DFT results

3C-SiC [F-43m] was studied in GFN1-xTB (tight binding), where its unit-cell volume (Z = 4) equals 90.16 Å³. Nb₈N₉ [I4̄m2, #119] was studied in r2SCAN, where its unit cell volume equals 362.8 Å³, its number of formula units Z equals 2 and its volume per atom equals 10.67 Å³. Within PET-MAD-S 1.6 (machine-learned potential), IrRu₂Nb [P4/mmm, #123] is found to have a unit cell volume of 58.52 Å³ and a number of atoms in the cell of 4. Within PBEsol, NbLi₃Te₃S [R3m, #160] is found to have a conventional cell volume (hexagonal axes) of 775.5 Å³, a number of atoms in the cell of 24 and a volume per atom of 32.31 Å³. Cd3Hg2S3Te2 [I-4m2] was studied in vdW-DF3-opt1, where its volume of the conventional unit cell (20 atoms) equals 579.6 Å³. rock-salt AgCl [Fm-3m] was studied in PW91, where its volume of the unit cell equals 175.7 Å³ and its number of atoms in the cell equals 8. InAgScY [F4̄3m, #216] was studied in SevenNet-l3i5 (machine-learned potential), where its cell volume V (16 atoms) equals 383.1 Å³. Within PBEsol, GaBP₂ [P3m1, #156] is found to have a cell volume of 62.24 Å³ and a number of atoms in the cell of 4. Within r2SCAN+D4, LiCdBi [P63mc] is found to have a unit cell volume of 156.2 Å³ and a number of formula units Z of 2. Within r2SCANh, HfNa₂S₃ [C2/c, #15] is found to have a volume of the unit cell (48 atoms) of 994.1 Å³. Within revPBE, InLiTe₂ [P4̄m2, #115] is found to have a cell volume of 139.9 Å³ and a number of formula units Z of 1. rocksalt HfC [Fm3̄m, #225] was studied in rMS-RPBEl, where its volume of the conventional unit cell (8 atoms) equals 99.65 Å³ and its volume per atom equals 12.46 Å³.